## Ba4Cu5FeO14Y2 (Cmmm)
r²SCAN+U results
hull distance: 31 meV/atom
total DOS at the Fermi energy: 0.17 per eV per atom
bare linear specific-heat coefficient γb: 10.4 mJ/(mol K²)
ρ: 6.32 g/cm³